Crystal	Space group	Method	Remark	Result
Al<sub>4</sub>P<sub>2</sub>AsSb	P3m1, trigonal	PBEsol+D3	-	unit cell volume 185.0 Å³; number of formula units Z 1
GaLiTe<sub>2</sub>	R-3m, rhombohedral	MS1	-	unit cell volume (hexagonal axes, Z = 3) 291.6 Å³
Mg5HgSSe5	R3	r²SCAN	-	unit cell volume (hexagonal axes) 938.5 Å³; number of formula units Z 3; volume per atom 26.07 Å³
Bi2SbAs5Te6	Pm	MACE-MPA-0 (machine-learned potential)	-	unit cell volume 419.7 Å³; number of atoms in the cell 14
Ga3Al2P5	R3m	LDA	-	unit cell volume (hexagonal axes, 30 atoms) 594.9 Å³
CuAsF<sub>6</sub>	R-3, rhombohedral	r²SCAN	-	unit cell volume (hexagonal axes) 309.6 Å³; number of atoms in the cell 24; volume per atom 12.90 Å³
Hf<sub>2</sub>AlKO<sub>6</sub>	Amm2, orthorhombic	LDA	-	unit cell volume 340.4 Å³; number of formula units Z 2; volume per atom 17.02 Å³
Cu<sub>2</sub>Ti	Cmcm, orthorhombic	HSE06	doubtful	unit cell volume 163.5 Å³; number of atoms in the cell 12